## Cs$_2$MgPd$_3$F$_{12}$ (R$\bar{3}$m, No. 166)
DFT-r2SCAN results
Pd 4d contribution to N(E$_F$) in states per eV per Pd atom: 0.21
F 2p contribution to N(E$_F$) in states per eV per F atom: 0.037

## Ba3CaSn2O9 (P-3m1)
DFT-r2SCAN results
Ba 5d contribution to N(E$_F$) in states per eV per Ba atom: 0.049
Ca 3d contribution to N(E$_F$) in states per eV per Ca atom: 0.033
Sn 5s contribution to N(E$_F$) in states per eV per Sn atom: 0.00
Sn 5p contribution to N(E$_F$) in states per eV per Sn atom: 0.007
O 2p contribution to N(E$_F$) in states per eV per O atom: 0.70

## TiMnFeGe (F$\bar{4}$3m, No. 216)
DFT-r2SCAN results
Ti 3d contribution to N(E$_F$) in states per eV per Ti atom: 0.44
Mn 3d contribution to N(E$_F$) in states per eV per Mn atom: 0.50
Fe 3d contribution to N(E$_F$) in states per eV per Fe atom: 0.57
Ge 4s contribution to N(E$_F$) in states per eV per Ge atom: 0.025
Ge 4p contribution to N(E$_F$) in states per eV per Ge atom: 0.14

## Zn$_4$Ga (C2/m, No. 12)
DFT-r2SCAN results
Zn 3d contribution to N(E$_F$) in states per eV per Zn atom: 0.007
Ga 4s contribution to N(E$_F$) in states per eV per Ga atom: 0.045
Ga 4p contribution to N(E$_F$) in states per eV per Ga atom: 0.39